Task: estimate the r²SCAN result for In$_{4}$Ga$_{3}$P$_{3}$As$_{4}$ in R3m.
Answer: unit cell volume (hexagonal axes) 1044 Å³ and number of atoms in the cell 42

Task: estimate the r²SCAN result for delafossite EuCuO$_{2}$.
Answer: unit cell volume (hexagonal axes, Z = 3) 196.4 Å³ and volume per atom 16.37 Å³

Q: What does MACE-MPA-0 (machine-learned potential) give for Ta$_{5}$Pt in C2/m?
A: The unit cell volume is 213.1 Å³ and the number of atoms in the cell is 12.

Task: estimate the PET-MAD-S 1.6 (machine-learned potential) result for KScHf$_{2}$O$_{6}$ in Amm2.
Answer: unit cell volume (Z = 2) 275.5 Å³ and volume per atom 13.77 Å³